DFT results

r2SCAN+rVV10 run on tetragonal Ta₂HfGe in P4₂/n finished: net moment = 0.00 μB/formula unit
PBE+U run on tetragonal Sn₂GaGd in I-42d finished: net moment = 0.00 μB/formula unit
r2SCAN0 run on cubic Mn₄Be₃Si₃O₁₂S in P-43n (remark: in its own antiferromagnetic order) finished: net moment = 0.00 μB/formula unit
optB88-vdW run on monoclinic Ni₃Au₄ in Cm (remark: another spin order may be lower) finished: net moment = 0.80 μB/formula unit
DFT (r2SCAN) run on hexagonal YSi₂ (yttrium disilicide) in P6/mmm finished: net moment = 0.00 μB/formula unit
DFT (r2SCAN) run on monoclinic PdFeLa₂O₆ in C2/m (remark: the magnetic order is undecided) finished: net moment = 4.0 μB/formula unit
DFT (LDA) run on rhombohedral NiFeO₂ in R-3m (remark: another spin order may be lower) finished: net moment = 5.66 μB/formula unit
hybrid DFT (HSE06) run on trigonal Zn₇MgO₈ in P3m1 finished: net moment = 0.00 μB/formula unit
AM05 run on Sr2RuCdO6 in C2/m finished: net moment = 2.01 μB/formula unit
DFT-PBE run on orthorhombic AlNbO₄ (aluminum niobate) in Cmcm finished: net moment = 0.00 μB/formula unit
DFT-PBE run on C14 Mn₂Sc in P6₃/mmc finished: net moment = 0.00 μB/formula unit
r2SCAN+rVV10 run on rhombohedral Cs₃BiCl₆ (cesium hexachlorobismuthate(III)) in R-3c finished: net moment = 0.00 μB/formula unit
DFT (r2SCAN) run on monoclinic Cr₃LiNaO₇ in Pm (remark: another spin order may be lower) finished: net moment = 6.0 μB/formula unit
r2SCAN+D4 run on monoclinic AsTe₂ in C2/m finished: net moment = 0.00 μB/formula unit
r2SCAN+U run on tetragonal VMgO₂ in I4₁/amd finished: net moment = 0.00 μB/formula unit
DFT (r2SCAN) run on cubic Ag₃LaO₄ in Pm-3n finished: net moment = 0.00 μB/formula unit